Calculated properties

Formula  Space group  Functional  Result
Hf2ON2  C2/c  DFT (r2SCAN)  shortest Hf–N distance 2.04 Å; shortest Hf–O distance 2.07 Å
NiInGe  F4̄3m  DFT (r2SCAN)  shortest Ni–Ge distance 2.57 Å; shortest Ni–In distance 2.57 Å
BiCrPaO₆  P3̄1c  DFT (r2SCAN)  shortest Cr–O distance 1.93 Å; shortest Pa–O distance 2.17 Å; shortest Bi–O distance 2.39 Å
Pd₃Zn₂Al  Cmmm  DFT (r2SCAN)  shortest Pd–Al distance 2.60 Å; shortest Pd–Zn distance 2.62 Å
Ca₂LaY  P4mm  DFT (r2SCAN)  shortest La–Y distance 3.63 Å; shortest Ca–Ca bond length 3.76 Å
Rb₃As₂  C2/c  r2SCAN+rVV10  shortest As–As bond length 2.40 Å; shortest Rb–As distance 3.46 Å; shortest Rb–Rb bond length 3.60 Å
Ca₂Ag₆In  P3̄m1  DFT (r2SCAN)  shortest Ag–Ag bond length 2.79 Å; shortest Ag–In distance 2.80 Å; shortest Ca–Ag distance 3.20 Å
Mn₂Pt₉Ag  P4/mmm  DFT (r2SCAN)  shortest Mn–Pt distance 2.74 Å; shortest Pt–Pt bond length 2.75 Å; shortest Pt–Ag distance 2.78 Å